DFT results

Within r2SCAN, SnSrLi₂S₄ (space group I4̄2m) (at 300 K) is found to have a cutoff frequency for 50% of the phonon heat transport of 57 cm^-1 and a cutoff frequency for 90% of the phonon heat transport of 157 cm^-1.
Within r2SCAN, PaCrSr₂S₆ (space group P2₁/c) (at 600 K) is found to have a cutoff frequency for 50% of the phonon heat transport of 39 cm^-1 and a cutoff frequency for 90% of the phonon heat transport of 106 cm^-1.
Within r2SCAN+U, Sc2AlMoO6 (space group R3) (at 300 K) is found to have a cutoff frequency for 50% of the phonon heat transport of 85 cm^-1 and a cutoff frequency for 90% of the phonon heat transport of 198 cm^-1.
HfCrAgS₄ (space group Imma) (at 300 K) was studied in r2SCAN, where its cutoff frequency for 50% of the phonon heat transport equals 37 cm^-1 and its cutoff frequency for 90% of the phonon heat transport equals 146 cm^-1.
CaMo2O4 (space group Fd-3m) (at 300 K) was studied in r2SCAN+U, where its cutoff frequency for 50% of the phonon heat transport equals 67 cm^-1 and its cutoff frequency for 90% of the phonon heat transport equals 171 cm^-1.
sodium trithiophosphate (Na₃POS₃) (space group Cmc2₁) (at 300 K) was studied in r2SCAN, where its cutoff frequency for 50% of the phonon heat transport equals 39 cm^-1 and its cutoff frequency for 90% of the phonon heat transport equals 222 cm^-1.
Sr₂CN₂Cl₂ (space group C2/m) (at 300 K) was studied in r2SCAN, where its cutoff frequency for 50% of the phonon heat transport equals 57 cm^-1 and its cutoff frequency for 90% of the phonon heat transport equals 128 cm^-1.
Within r2SCAN, CuMgSe₂O₈ (space group P2₁/c) (at 300 K) is found to have a cutoff frequency for 50% of the phonon heat transport of 52 cm^-1 and a cutoff frequency for 90% of the phonon heat transport of 169 cm^-1.
dysprosium orthoferrite (DyFeO₃) (space group Pnma) (at 300 K) was studied in r2SCAN+U, where its cutoff frequency for 50% of the phonon heat transport equals 61 cm^-1 and its cutoff frequency for 90% of the phonon heat transport equals 236 cm^-1.
Within r2SCAN, clinopyroxene CaZnGe2O6 (space group C2/c) (at 600 K) is found to have a cutoff frequency for 50% of the phonon heat transport of 66 cm^-1 and a cutoff frequency for 90% of the phonon heat transport of 255 cm^-1.
CoGaV3Se8 (space group R3m) (at 600 K) was studied in r2SCAN, where its cutoff frequency for 50% of the phonon heat transport equals 43 cm^-1 and its cutoff frequency for 90% of the phonon heat transport equals 71 cm^-1.
ZnNi9O10 (space group P-1) (at 300 K) was studied in r2SCAN+U, where its cutoff frequency for 50% of the phonon heat transport equals 82 cm^-1 and its cutoff frequency for 90% of the phonon heat transport equals 240 cm^-1.